DFT results

| Crystal | Space group | Theory | EFG Vzz (Pd) [×10²¹ V/m²] | η of the EFG at Pd | abs(CQ) for Pd [MHz] | max. NQR freq. (Pd) [MHz] | EFG Vzz (Si) [×10²¹ V/m²] | η of the EFG at Si |
|---|---|---|---|---|---|---|---|---|
| tetragonal LaFePdSi2 | I-4m2 | DFT-r2SCAN | 1.04 | 0.41 | 16.7 | 4.84 | 2.37 | 0.58 |